Calculated properties

With DFT (r2SCAN), we obtain for Cm3SbO7 [Cmcm] a Cm 6d orbital occupancy per atom of 1.1, a center of gravity of occupied Cm 6d states relative to the valence band edge Ev of -3.47 eV, a Cm 5f orbital occupancy per atom of 7.1, a center of gravity of occupied Cm 5f states relative to the valence band edge Ev of -1.15 eV, an electron occupation of the 5s subshell per antimony atom of 0.7 and a band center ε_5s − E_VBM of occupied Sb states of -8.84 eV.